Crystal & Space group & Theory & Volume [Å³/atom] \\
\hline
tetragonal AuSc$_2$Hf & P4/mmm & DFT (PBEsol) & 20.5 \\